DFT (r2SCAN) predicts that Ti2CuNi3Al2 (space group P-4m2) has a density of 6.363 g/cm³, a mean distance to the nearest neighbour of 2.535 Å, a lattice constant a of 4.154 Å, a lattice constant c of 5.888 Å and a mean distance from the Cu site to its 8 nearest neighbours of 2.557 Å.

DFT (r2SCAN) gives Y4CoRu (space group C2/c) a log moment slope with log volume of 2.72 and a hydrostatic bulk modulus of 54.5 GPa.

r2SCAN+rVV10 predicts that CsSmMgTe3 (space group Cmcm) has a formation energy of -1.48 eV per atom.

r2SCAN+rVV10 gives Cr2NiPt5 (space group I4/mmm) a net magnetic moment of 0.90 μB per atom.